According to r2SCAN, Sr2(CN2)Cl2 (C2/m, #12) has a phonon entropy at 50 K of 18.9 J/(mol K), a phonon entropy at 100 K of 64.4 J/(mol K), a phonon entropy at 200 K of 140.0 J/(mol K), a phonon entropy at 298 K of 193.9 J/(mol K), a phonon entropy at 600 K of 298.9 J/(mol K) and a phonon entropy at 1000 K of 381.5 J/(mol K). At the r2SCAN+rVV10 level, BaAgBi3 (Pmn21, #31) shows an energy above the hull (EAH) of 93 meV atom⁻¹, an atomisation energy per atom of 3.00 eV per atom, a density of states at the Fermi level of 0.43 per eV per atom, a band-structure Sommerfeld coefficient γ_band of 5.10 mJ/(mol K²), a density ρ of 8.88 g/cc and a SOC-corrected formation energy of -0.403 eV per atom. According to r2SCAN, Sr2CoAsN (P4/mmm) has an energy above the hull (EAH) of 61 meV atom⁻¹, an atomisation energy per atom of 4.02 eV per atom, a density of states at the Fermi level of 0.63 per eV per atom, a band-structure Sommerfeld coefficient γ_band of 7.40 mJ/(mol K²) and a density ρ of 5.03 g/cc. According to PBEsol+DMFT at 600 K with a fixed double counting, V2NiIn5 (P4/mbm, #127) (double counting: fixed, bands: pbesol, kelvin: 600) has a magnetic-ion character at the poorer band edge in DMFT, set to 0 if gapless or if a wide band determines the gap of 0.00 % and an electronic heat capacity coefficient by DMFT of 59.2 mJ/(mol K²). According to PBEsol+DMFT, Ta2MoWPt2Al10 (Fmm2, #42) (at 5 GPa) has an electronic specific heat coefficient of 14.86 mJ/(mol K²). At the r2SCAN, harmonic, at constant volume level, TaO (Pm-3m, #221) shows a molar heat capacity at constant volume at 298 K (harmonic, r²SCAN) of 40.2 J/(mol K). At the PBEsol+DMFT level, Ti3TaCd2C2 (P3m1) (on the lattice of Ti3TaIn2C2) shows an electronic specific heat coefficient of 15.136 mJ/(mol K²). According to r2SCAN, Sr4Rh3O10 (I4/mmm, #139) has an energy above the hull (EAH) of 51 meV atom⁻¹, an atomisation energy per atom of 5.00 eV per atom, a density of states at the Fermi level of 0.56 per eV per atom, a band-structure Sommerfeld coefficient γ_band of 22.4 mJ/(mol K²) and a density ρ of 6.25 g/cc.